{"formula": "C20H22Cl2N2O6PdS2", "sg": "P-1", "xc": "r²SCAN+rVV10", "mean Bader atomic volume of nitrogen [Å³]": 6.8, "mean Bader atomic volume of hydrogen [Å³]": 5.9, "mean Bader atomic volume of palladium [Å³]": 18.5, "mean Bader atomic volume of carbon [Å³]": 10.1, "mean Bader atomic volume of oxygen [Å³]": 16.6, "mean Bader atomic volume of sulfur [Å³]": 17.6}
{"formula": "NH4ScF4", "sg": "Pnma", "xc": "r²SCAN+rVV10", "mean Bader atomic volume of nitrogen [Å³]": 15.6, "mean Bader atomic volume of hydrogen [Å³]": 2.5, "mean Bader atomic volume of scandium [Å³]": 8.1, "mean Bader atomic volume of fluorine [Å³]": 16.3}
{"formula": "Ba1 Pd3 Te2", "sg": "C2/m", "xc": "r2SCAN", "mean Bader atomic volume of barium [Å³]": 27.4, "mean Bader atomic volume of palladium [Å³]": 19.8, "mean Bader atomic volume of tellurium [Å³]": 29.9}
{"formula": "silver chromium diselenide (AgCrSe2)", "sg": "R3m", "xc": "r2SCAN", "mean Bader atomic volume of silver [Å³]": 22.7, "mean Bader atomic volume of chromium [Å³]": 10.7, "mean Bader atomic volume of selenium [Å³]": 25.7}
{"formula": "Co4 La5", "sg": "C2/m", "xc": "r2SCAN", "mean Bader atomic volume of lanthanum [Å³]": 27.7, "mean Bader atomic volume of cobalt [Å³]": 22.8}
{"formula": "Co4 Ge2 Sc1", "sg": "P4_2/mnm", "xc": "r2SCAN", "mean Bader atomic volume of scandium [Å³]": 10.8, "mean Bader atomic volume of cobalt [Å³]": 12.2, "mean Bader atomic volume of germanium [Å³]": 16.9}
{"formula": "o-silicon phosphide", "xc": "r²SCAN+rVV10", "mean Bader atomic volume of silicon [Å³]": 11.4, "mean Bader atomic volume of phosphorus [Å³]": 30.2}
{"formula": "MoCo3Ga2", "sg": "P4/mmm", "xc": "r2SCAN", "mean Bader atomic volume of molybdenum [Å³]": 14.2, "mean Bader atomic volume of cobalt [Å³]": 12.0, "mean Bader atomic volume of gallium [Å³]": 11.6}
{"formula": "Cs3BSe3O12", "sg": "P21/c", "xc": "r2SCAN", "mean Bader atomic volume of cesium [Å³]": 36.8, "mean Bader atomic volume of boron [Å³]": 1.2, "mean Bader atomic volume of selenium [Å³]": 8.6, "mean Bader atomic volume of oxygen [Å³]": 17.6}
{"formula": "Na2PdPtIn4", "sg": "Amm2", "xc": "r2SCAN", "mean Bader atomic volume of sodium [Å³]": 9.3, "mean Bader atomic volume of palladium [Å³]": 25.5, "mean Bader atomic volume of platinum [Å³]": 28.8, "mean Bader atomic volume of indium [Å³]": 25.7}
{"formula": "Rb2BeI4", "sg": "P21/m", "xc": "r²SCAN+rVV10", "mean Bader atomic volume of rubidium [Å³]": 30.0, "mean Bader atomic volume of beryllium [Å³]": 2.7, "mean Bader atomic volume of iodine [Å³]": 53.9}
{"formula": "Au1 Cu2 Sc3", "sg": "P4/mmm", "xc": "r2SCAN", "mean Bader atomic volume of scandium [Å³]": 11.4, "mean Bader atomic volume of copper [Å³]": 22.5, "mean Bader atomic volume of gold [Å³]": 27.4}
{"formula": "C10H6F3LiN6", "sg": "P-1", "xc": "r²SCAN+rVV10", "mean Bader atomic volume of lithium [Å³]": 3.2, "mean Bader atomic volume of carbon [Å³]": 8.8, "mean Bader atomic volume of nitrogen [Å³]": 20.4, "mean Bader atomic volume of hydrogen [Å³]": 6.3, "mean Bader atomic volume of fluorine [Å³]": 15.3}
{"formula": "Cu2 Ga4 Pd1 Sr1", "sg": "R-3m", "xc": "r2SCAN", "mean Bader atomic volume of strontium [Å³]": 20.6, "mean Bader atomic volume of palladium [Å³]": 17.2, "mean Bader atomic volume of copper [Å³]": 15.4, "mean Bader atomic volume of gallium [Å³]": 18.8}
{"formula": "BaMg3Ga", "sg": "P21/m", "xc": "r2SCAN", "mean Bader atomic volume of barium [Å³]": 32.9, "mean Bader atomic volume of magnesium [Å³]": 18.3, "mean Bader atomic volume of gallium [Å³]": 50.8}
{"formula": "Ca8Rh2Sn", "sg": "C2/m", "xc": "r2SCAN", "mean Bader atomic volume of calcium [Å³]": 18.5, "mean Bader atomic volume of rhodium [Å³]": 57.5, "mean Bader atomic volume of tin [Å³]": 66.4}
{"formula": "La1 Mn1 Rb1 S3", "sg": "Cmcm", "xc": "r²SCAN+rVV10", "mean Bader atomic volume of rubidium [Å³]": 28.7, "mean Bader atomic volume of lanthanum [Å³]": 21.1, "mean Bader atomic volume of manganese [Å³]": 13.6, "mean Bader atomic volume of sulfur [Å³]": 35.1}
{"formula": "As1 Bi3", "sg": "Pmm2", "xc": "r²SCAN+rVV10", "mean Bader atomic volume of bismuth [Å³]": 32.7, "mean Bader atomic volume of arsenic [Å³]": 30.8}
{"formula": "Cs2 F1 Hg1", "sg": "C2/m", "xc": "r²SCAN+rVV10", "mean Bader atomic volume of cesium [Å³]": 42.0, "mean Bader atomic volume of mercury [Å³]": 47.7, "mean Bader atomic volume of fluorine [Å³]": 19.2}
{"formula": "Rb2USb3O12", "sg": "R-3m", "xc": "r2SCAN", "mean Bader atomic volume of rubidium [Å³]": 29.5, "mean Bader atomic volume of uranium [Å³]": 14.0, "mean Bader atomic volume of antimony [Å³]": 8.8, "mean Bader atomic volume of oxygen [Å³]": 15.7}
{"formula": "CuSeO3", "sg": "C2/m", "xc": "r²SCAN+U+rVV10", "mean Bader atomic volume of copper [Å³]": 11.6, "mean Bader atomic volume of selenium [Å³]": 15.2, "mean Bader atomic volume of oxygen [Å³]": 14.0}
{"formula": "NbMo7", "sg": "P4/mmm", "xc": "r2SCAN", "mean Bader atomic volume of niobium [Å³]": 14.2, "mean Bader atomic volume of molybdenum [Å³]": 16.1}
{"formula": "Si4 Y3", "sg": "Cmcm", "xc": "r2SCAN", "mean Bader atomic volume of yttrium [Å³]": 16.0, "mean Bader atomic volume of silicon [Å³]": 24.0}
{"formula": "Ag2 Pd3 Y2", "sg": "C2/m", "xc": "r2SCAN", "mean Bader atomic volume of yttrium [Å³]": 15.3, "mean Bader atomic volume of palladium [Å³]": 21.3, "mean Bader atomic volume of silver [Å³]": 21.6}
{"formula": "K4Pu3ZrSe8", "sg": "R-3m", "xc": "r²SCAN+rVV10", "mean Bader atomic volume of potassium [Å³]": 21.4, "mean Bader atomic volume of plutonium [Å³]": 22.1, "mean Bader atomic volume of zirconium [Å³]": 14.5, "mean Bader atomic volume of selenium [Å³]": 37.2}
{"formula": "F3 K3 N3 O9 Sb1", "sg": "Cmc2_1", "xc": "r2SCAN", "mean Bader atomic volume of potassium [Å³]": 19.2, "mean Bader atomic volume of antimony [Å³]": 19.9, "mean Bader atomic volume of nitrogen [Å³]": 5.9, "mean Bader atomic volume of oxygen [Å³]": 15.6, "mean Bader atomic volume of fluorine [Å³]": 14.9}
{"formula": "Tl6TeI2Cl2", "sg": "C2/m", "xc": "r²SCAN+rVV10", "mean Bader atomic volume of thallium [Å³]": 32.2, "mean Bader atomic volume of tellurium [Å³]": 43.6, "mean Bader atomic volume of iodine [Å³]": 46.1, "mean Bader atomic volume of chlorine [Å³]": 29.8}
{"formula": "Al4 Au3 Cu1 La2", "sg": "P-4m2", "xc": "r2SCAN", "mean Bader atomic volume of lanthanum [Å³]": 22.2, "mean Bader atomic volume of copper [Å³]": 20.3, "mean Bader atomic volume of gold [Å³]": 33.1, "mean Bader atomic volume of aluminum [Å³]": 9.8}
{"formula": "Au6 Ba2 Sr1", "sg": "P6/mmm", "xc": "r2SCAN", "mean Bader atomic volume of barium [Å³]": 25.7, "mean Bader atomic volume of strontium [Å³]": 19.9, "mean Bader atomic volume of gold [Å³]": 29.3}
{"formula": "I6 In1 Rb5", "sg": "C2/m", "xc": "r²SCAN+rVV10", "mean Bader atomic volume of rubidium [Å³]": 30.6, "mean Bader atomic volume of indium [Å³]": 34.6, "mean Bader atomic volume of iodine [Å³]": 62.2}
{"formula": "Rb2TlTaSe4", "sg": "I-42m", "xc": "r²SCAN+rVV10", "mean Bader atomic volume of rubidium [Å³]": 28.3, "mean Bader atomic volume of thallium [Å³]": 33.3, "mean Bader atomic volume of tantalum [Å³]": 16.3, "mean Bader atomic volume of selenium [Å³]": 39.8}
{"formula": "Al1 Cl6 Rb3", "sg": "P2_1/c", "xc": "r²SCAN+rVV10", "mean Bader atomic volume of rubidium [Å³]": 28.2, "mean Bader atomic volume of aluminum [Å³]": 4.2, "mean Bader atomic volume of chlorine [Å³]": 34.0}